With PET-OMat-S (machine-learned potential), we obtain for Fe3Co4Ni5 [#25] a unit-cell volume (Z = 1) of 131.9 Å³ and a volume per atom of 10.99 Å³.

Calculations on ordered TiRh2Si0.5Ge0.5 [#65] with HISS yield a unit-cell volume (16 atoms) of 216.4 Å³.

With HSE06, we obtain for delafossite CuGaO2 a unit-cell volume (hexagonal axes) of 131.8 Å³ and a number of formula units Z of 3.

Calculations on ScZrFeGe2 [#12] with MACE-MPA-0 (machine-learned potential) yield a unit-cell volume of 342.3 Å³ and a number of atoms in the cell of 20.

With GFN1-xTB (tight binding), we obtain for ordered Sn0.5Ge0.5 [#186] a unit-cell volume of 113.1 Å³ and a number of atoms in the cell of 4.

Calculations on RbAgCu2F6 [#125] with r2SCAN yield a unit-cell volume (20 atoms) of 264.6 Å³ and a volume per atom of 13.23 Å³.

Calculations on YAl2 [#227] with PBEsol yield a unit-cell volume (24 atoms) of 476.1 Å³.

With r2SCAN+D3(BJ), we obtain for Ni3GaTe2 [#194] a unit-cell volume (Z = 2) of 215.2 Å³ and a volume per atom of 17.93 Å³.

With PBE0, we obtain for Bi2O2Se [I4/mmm] a unit-cell volume (Z = 2) of 183.9 Å³ and a volume per atom of 18.39 Å³.

With PET-OMAD-S+D3(BJ) (machine-learned potential), we obtain for AuAlTeSe [#25] a unit-cell volume (4 atoms) of 89.17 Å³.

Calculations on FeNi3 [#123] with PET-OMat-S (machine-learned potential) yield a unit-cell volume (Z = 1) of 43.86 Å³.

With PBE, we obtain for BaPbSn2O6 [#38] a unit-cell volume (Z = 2) of 290.2 Å³.

With PBEsol, we obtain for YLu2As3 [I4/mmm] a unit-cell volume (12 atoms) of 272.1 Å³.

Calculations on Dy4InGa3O12 [#206] with r2SCAN yield a unit-cell volume of 2024 Å³, a number of formula units Z of 8 and a volume per atom of 12.65 Å³.

Calculations on InGa3P2Sb2 [Pm] with r2SCAN yield a unit-cell volume of 205.1 Å³ and a number of formula units Z of 1.

With LDA, we obtain for Ti2TaNbC4 [Pmm2] a unit-cell volume of 82.45 Å³, a number of formula units Z of 1 and a volume per atom of 10.31 Å³.